Computed values

Compound	Space group	Functional	Mean distance from the As site to its 2 nearest neighbours [Å]
C₅H₃Cl₂HgI₂As	C2/c	r2SCAN+D3(BJ)	1.842